Calculated properties

Electrons as charge carriers in Ba2 O10 P2 U1 in P-1 was studied in HSE06 + spin-orbit coupling (remark: The electrons are so heavy that they may hop rather than move in bands, which the calculation assumes), where its thermopower at 300 K for a doping level of 1e+18 cm⁻³ equals -768 μV/K, its thermopower at 300 K for a doping level of 1e+19 cm⁻³ equals -570 μV/K, its thermopower at 300 K for a doping level of 1e+20 cm⁻³ equals -371 μV/K and its thermopower at 300 K for a doping level of 1e+21 cm⁻³ equals -164 μV/K. Within r2SCAN+rVV10 with HSE06 band edges, the V_S defect in orpiment (arsenic trisulfide) in P21/c (site 4e at 0.39 0.62 0.9) (remark: further charges may be stable) is found to have a zero-phonon transition energy for electron capture by the q = +2 defect of 1.94 eV, a lattice reorganization energy λ (e⁻ capture, initial q = +2) of 0.76 eV, a ⟨ħω⟩ (e⁻ capture, initial q = +2) of 12 meV, a lower-bound Huang-Rhys factor for capture of an electron by the defect with charge +2 of 61.7, a classical electron capture barrier for charge state +2 of 0.46 eV and an emission maximum assuming radiative electron capture by a center of charge +2 of 1.18 eV. Au2 Cu1 Sn1 in Fm-3m (at 6 GPa) was studied in PBEsol, where its D(E) averaged from about 0.2 eV below to about 0.2 eV above EF equals 0.259 states/eV per atom and its mean carrier speed at the Fermi energy equals 9.720 10⁵ m/s. Within HSE06, GeBi2Se4 in R-3m is found to have a computed bandgap of 0.89 eV. ZrGeSe3S in Cmc21 (at 300 K) was studied in r2SCAN+rVV10, where its κ_lat (a axis) equals 16 W/m·K, its κ_lat (b axis) equals 1.4 W/m·K and its lattice part of the thermal conductivity along c equals 4.0 W/m·K. crystalline Nb3ZrN4 on amorphous HfSiO4 with 2 O/nm² between them was studied in r2SCAN with HSE06 band edges (remark: a learned potential made the glass; doubtful), where its hole injection barrier equals 3.961 eV. Within r2SCAN, rubidium triborate in P212121 is found to have an energy above the convex hull of 1 meV per atom, a cohesive energy per atom of 6.30 eV/atom and a mass density of 2.86 g/cm3. A sheet of HfVSe3Te in Cm (1 layer) was studied in HSE06+D3(BJ), where its D(E) averaged from about 0.2 eV below to about 0.2 eV above EF equals 0.222 states/eV per atom, its degree of spin polarisation around EF equals 48.02 % and its maximum atom-resolved spin moment equals 1.815 μ_B. A 2D sheet of S2 Sb2 Te1 (two layers, turned 180°, S over S) was studied in HSE12s, where its computed Eg (direct) equals 1.496 eV. ordered Sc0.125In0.875N in P3m1 was studied in r2SCAN+rVV10, where its mass density equals 6.51 g/cm3 and its cohesive energy per atom equals 4.19 eV/atom. the F6 Ni1 Sr1(01-12) surface in R-3m (F-terminated, with 2 F beneath, from the bulk band edges) was studied in r2SCAN+U, where its surface ionization potential equals 9.53 eV. Within r2SCAN, Rb3ZnF7 in P4/mbm is found to have a magnetization of 0.12 T and a spin polarization of the density of states at the Fermi level of -100 %. Within rVV10, Bi1 S1 Sb1 Se1 Te1 in Cm is found to have a formation energy from the elements of -0.28 eV/atom. Within TM, the Bi1 Ca1 I1 O2(1 1 0) surface in Cmcm (20.9 Å film) is found to have a surface ionization potential of 5.41 eV. Interstitial H in Ag2CdGeTeSe3 in Cm was studied in r2SCAN+rVV10 with HSE06 band edges, where its (+/0) donor level above the valence band equals 0.69 eV and its (+/0) donor level below the conduction band equals 0.01 eV. Migration of the B interstitial in scandium oxide in Ia-3 (bixbyite, charge state +3) was studied in r2SCAN, where its migration barrier in all three dimensions equals 2.23 eV. Within r2SCAN+U, Ba4 Fe3 Ni1 O12 in R-3m is found to have a V/N of 12.9 Å^3/atom. Within r2SCAN+U, La3Ti4O12 in Amm2 is found to have a magnetization of 0.049 T and a spin polarization of the density of states at the Fermi level of 98 %. Electrons as charge carriers in As3 Sb1 Se6 in P21/m was studied in r2SCAN + spin-orbit coupling (remark: The undoped crystal's own electrons and holes change the coefficient by 10 μV/K or more up to 10¹⁸ per cm³ at 600 K and up to 10¹⁹ at 900 K, and the second set's often at heavier doping and lower temperature too. Those values hang on the gap, and on giving electrons and holes the same relaxation time. r2SCAN usually makes a gap too narrow. HSE06 gives these bands a gap of 0.91 eV), where its thermopower at 600 K for a doping level of 1e+18 cm⁻³ equals -483 μV/K, its thermopower at 600 K for a doping level of 1e+19 cm⁻³ equals -305 μV/K, its thermopower at 600 K for a doping level of 1e+20 cm⁻³ equals -122 μV/K and its thermopower at 600 K for a doping level of 1e+21 cm⁻³ equals -42 μV/K. Within HSE06+D3, tetraberyllium boride in P4/nmm is found to have a bulk elastic modulus of 152 GPa. Experimentally, Be4B (P4/nmm) has a bulk modulus of 132 GPa (ceramic, contains BeO and BeB2 impurities, some porosity). C1 S2 V2 in R-3m was studied in r2SCAN+rVV10, where its imaginary part of the interband dielectric function at 3 eV equals 13 and its imaginary part of the interband dielectric function at 5 eV equals 8.9. Ca2Cu3Si in P63/mmc was studied in r2SCAN, where its imaginary part of the interband dielectric function at 3 eV equals 10 and its imaginary part of the interband dielectric function at 5 eV equals 5.9. Within r2SCAN, Bi15 O64 Sc1 V16 in I-4m2 is found to have a V/N of 14.2 Å^3/atom. Ba3 Ga1 N3 in Cmcm was studied in r2SCAN, where its mass density equals 5.71 g/cm3, its decomposition energy (negative if stable) equals 62 meV per atom and its cohesive energy per atom equals 3.97 eV/atom.